{"compound": "octalithium stannate", "space_group": "Cm, #8", "method": "DFT-HSE06", "volume of the conventional unit cell (Z = 2) [Å³]": 297.9}
{"compound": "Pd5Al2", "space_group": "Ibam, #72", "method": "DFT-r2SCAN", "cell volume (28 atoms) [Å³]": 412.4, "volume per atom [Å³]": 14.73}